Calculated properties

Sr₂Pd₆CuSi in C2/m
functional: r2SCAN
color coordinate L*: 78
CIELAB a*: 0.00
color parameter b*: 0.00
chroma in the CIE L*a*b* colour space: 0.00